Within PBEsol, BaMg<sub>3</sub> in P6<sub>3</sub>/mmc, no. 194 is found to have a volume of the conventional unit cell of 256.6 Å³ and a number of formula units Z of 2.
Within r²SCAN, AgBi<sub>3</sub>Ta<sub>12</sub>O<sub>36</sub> in P1, no. 1 is found to have a volume of the conventional unit cell of 673.4 Å³ and a number of atoms in the cell of 52.